DFT results

At the GGA-PBEsol level, Pt₂Si (diplatinum silicide) (space group I4/mmm, No. 139) (at a pressure of 6 GPa) shows a resistivity–mean free path product in the basal plane of 17.22 10⁻¹⁶ Ω m² and a (ρλ)_c of 6.086 10⁻¹⁶ Ω m². At the r2SCAN meta-GGA level, hcp titanium shows a resistivity–mean free path product in the basal plane of 13.08 10⁻¹⁶ Ω m² and a (ρλ)_c of 10.48 10⁻¹⁶ Ω m². According to GGA-PBEsol, AgCuAl₃ (space group P3m1, No. 156) has a resistivity–mean free path product in the basal plane of 12.65 10⁻¹⁶ Ω m², a (ρλ)_c of 13.75 10⁻¹⁶ Ω m², a Voigt-Reuss-Hill Poisson ratio ν_VRH of 0.367, a polycrystalline longitudinal sound velocity of 5.176 km/s, a polycrystalline transverse sound velocity of 2.371 km/s and a θD from elastic constants of 315.8 K. At the GGA-PBE level, W₂Mo (space group P3̄m1, No. 164) shows a resistivity–mean free path product in the basal plane of 7.686 10⁻¹⁶ Ω m² and a (ρλ)_c of 7.370 10⁻¹⁶ Ω m². According to r2SCAN meta-GGA, NbTiCN (space group P3m1) (on the lattice of NbMoCN) has a resistivity–mean free path product in the basal plane of 9.149 10⁻¹⁶ Ω m² and a (ρλ)_c of 17.32 10⁻¹⁶ Ω m². According to GGA-PBE, CuAl (space group P6̄m2, No. 187) has a resistivity–mean free path product in the basal plane of 12.64 10⁻¹⁶ Ω m² and a (ρλ)_c of 12.11 10⁻¹⁶ Ω m². At the GGA-PBEsol level, Zr₂NbCN₂ (space group P3̄m1, No. 164) shows a resistivity–mean free path product in the basal plane of 9.861 10⁻¹⁶ Ω m², a (ρλ)_c of 11.79 10⁻¹⁶ Ω m², a Voigt-Reuss-Hill Poisson ratio ν_VRH of 0.241, a polycrystalline longitudinal sound velocity of 8.245 km/s, a polycrystalline transverse sound velocity of 4.818 km/s and a θD from elastic constants of 702.2 K. According to r2SCAN meta-GGA, MoCo₂Al (space group P4/mmm, No. 123) (same cell size and shape as NbCo₂Al) has a resistivity–mean free path product in the basal plane of 12.57 10⁻¹⁶ Ω m² and a (ρλ)_c of 14.40 10⁻¹⁶ Ω m². At the r2SCAN meta-GGA level, PdTe2 (space group P-3m1) shows a resistivity–mean free path product in the basal plane of 13.27 10⁻¹⁶ Ω m² and a (ρλ)_c of 15.45 10⁻¹⁶ Ω m². At the r2SCAN+D3(BJ)-ATM level, TaSiN₂ (space group P3m1, No. 156) shows a resistivity–mean free path product in the basal plane of 8.807 10⁻¹⁶ Ω m² and a (ρλ)_c of 50.03 10⁻¹⁶ Ω m². At the r2SCAN meta-GGA level, hcp rhenium shows a resistivity–mean free path product in the basal plane of 7.303 10⁻¹⁶ Ω m² and a (ρλ)_c of 4.577 10⁻¹⁶ Ω m². At the GGA-PBEsol level, TaTiC₂ (space group P4/mmm, No. 123) shows a resistivity–mean free path product in the basal plane of 9.272 10⁻¹⁶ Ω m² and a (ρλ)_c of 9.293 10⁻¹⁶ Ω m². According to r2SCAN meta-GGA, hcp Ag (space group P63/mmc) (at 3 GPa) has a resistivity–mean free path product in the basal plane of 8.062 10⁻¹⁶ Ω m² and a (ρλ)_c of 8.748 10⁻¹⁶ Ω m². According to GGA-PBEsol, beta-tin (space group I4₁/amd, No. 141) (at a pressure of 3 GPa) has a resistivity–mean free path product in the basal plane of 7.640 10⁻¹⁶ Ω m² and a (ρλ)_c of 8.876 10⁻¹⁶ Ω m². According to GGA-PBE, rock-salt zirconium nitride (-3% (001) biaxial strain) has a resistivity–mean free path product in the basal plane of 6.273 10⁻¹⁶ Ω m², a (ρλ)_c of 6.881 10⁻¹⁶ Ω m², an E(ε) − E(0) of 46.19 meV atom⁻¹ and a direction-averaged in-plane stress σip (positive for tension) of -21.71 GPa. At the GGA-PBE level, Al (space group Fm-3m) (-2% uniaxial strain along [001]) shows a resistivity–mean free path product in the basal plane of 5.038 10⁻¹⁶ Ω m², a (ρλ)_c of 5.242 10⁻¹⁶ Ω m² and a longitudinal stress in uniaxial tension (+) or compression (−) of -1.866 GPa. According to GGA-PBEsol, hcp yttrium has a resistivity–mean free path product in the basal plane of 14.11 10⁻¹⁶ Ω m² and a (ρλ)_c of 6.182 10⁻¹⁶ Ω m². According to r2SCAN meta-GGA, beta-cobalt aluminide (-1.5% (001) biaxial strain) has a resistivity–mean free path product in the basal plane of 21.44 10⁻¹⁶ Ω m², a (ρλ)_c of 15.31 10⁻¹⁶ Ω m², an E(ε) − E(0) of 6.268 meV atom⁻¹ and a direction-averaged in-plane stress σip (positive for tension) of -5.620 GPa. According to PBE+SOC, Rb (space group Im-3m) (+1.6% biaxial strain in the (001) plane, other dimensions held) has a resistivity–mean free path product in the basal plane of 22.80 10⁻¹⁶ Ω m², a (ρλ)_c of 22.94 10⁻¹⁶ Ω m², an E(ε) − E(0) of 1.704 meV atom⁻¹ and a direction-averaged in-plane stress σip (positive for tension) of 0.238 GPa. At the r2SCAN meta-GGA level, Zr₂HfN₃ (space group P3̄m1, No. 164) shows a resistivity–mean free path product in the basal plane of 7.079 10⁻¹⁶ Ω m², a (ρλ)_c of 8.092 10⁻¹⁶ Ω m², a Voigt-Reuss-Hill Poisson ratio ν_VRH of 0.248, a polycrystalline longitudinal sound velocity of 7.187 km/s, a polycrystalline transverse sound velocity of 4.162 km/s and a θD from elastic constants of 602.3 K. At the r2SCAN meta-GGA level, hcp Cd (space group P63/mmc) shows a resistivity–mean free path product in the basal plane of 12.93 10⁻¹⁶ Ω m² and a (ρλ)_c of 11.92 10⁻¹⁶ Ω m². At the r2SCAN meta-GGA level, hexagonal PtSn shows a resistivity–mean free path product in the basal plane of 8.595 10⁻¹⁶ Ω m² and a (ρλ)_c of 16.21 10⁻¹⁶ Ω m². According to r2SCAN meta-GGA, WMo2 (space group P-3m1) has a resistivity–mean free path product in the basal plane of 7.505 10⁻¹⁶ Ω m² and a (ρλ)_c of 7.102 10⁻¹⁶ Ω m². According to r2SCAN meta-GGA, Pt (space group Fm-3m) (-3% biaxial strain in the (001) plane) has a resistivity–mean free path product in the basal plane of 3.632 10⁻¹⁶ Ω m², a (ρλ)_c of 3.722 10⁻¹⁶ Ω m², an E(ε) − E(0) of 21.61 meV atom⁻¹ and a direction-averaged in-plane stress σip (positive for tension) of -9.168 GPa.